Simulation summary

Calculations on Kr (P6₃/mmc) (under 1.5 GPa pressure) with LDA yield an electron effective mass m* of 0.36 m_e. Experiment gives Kr (solid, Fm-3m) at ambient pressure an electron mass of 0.5 m_e (from Wannier series of methyl iodide impurity, impurity absorption spectra).
Calculations on Cm2O2(CO3) (Cmcm) with HSE06 yield a calculated VBM–CBM gap of 5.2 eV.
Calculations on La3CuGeSe7 (P63) with PBE0 yield a calculated VBM–CBM gap of 2.9 eV. As measured, it has a band gap of 2.0 eV (hexagonal, approximate value).
With r2SCAN, we obtain for SrAlO(BO₃) (Pccn) (T = 600 K) a κL along a of 1.2 W m⁻¹ K⁻¹, a κ_lat (b axis) of 0.90 W m⁻¹ K⁻¹ and a phonon thermal conductivity parallel to c of 1.8 W m⁻¹ K⁻¹.